When stannous fluoride [Fdd2, #43] is calculated with r2SCAN meta-GGA, the net moment is 0.00 μB/atom.
When RbVWBr6 [P21/m] is calculated with r²SCAN+U+rVV10, the calculated band gap is 3.02 eV.